Within PET-MAD-S 1.6 (machine-learned potential), SnBi2Te4 in I-4m2 is found to have a unit cell volume of 494.8 Å³, a number of formula units Z of 2 and a volume per atom of 35.34 Å³.
Within DFT (r2SCAN), Rb2NaIrF6 in Fm-3m is found to have a unit cell volume (40 atoms) of 615.2 Å³ and a volume per atom of 15.38 Å³.
CsRb5Au2Ge8 in #25 was studied in DFT-PBEsol, where its unit cell volume equals 521.8 Å³, its number of formula units Z equals 1 and its volume per atom equals 32.61 Å³.
ScMgCuAg in F-43m was studied in DFT (r2SCAN), where its volume of the conventional unit cell (16 atoms) equals 280.0 Å³.